Task: estimate the PBEsol, with HSE06's band energies result for cadmium aluminum selenide (Fd-3m).
Answer: relative contribution of acoustic phonons to the resistivity for conduction electrons, to the nearest 5 per cent 0.00 %, electron momentum relaxation time 77 fs, electron mobility μe along the most favorable axis, from full electron–phonon matrix elements 1100 cm² V⁻¹ s⁻¹, thermopower magnitude at an electron density of 10¹⁸ cm⁻³ from the same model 190 μV K⁻¹, n-type density-of-states effective mass from HSE06 bands 0.12 m0 and electron weighted mobility μw (mobility × DOS mass^(3/2)) 44 cm² V⁻¹ s⁻¹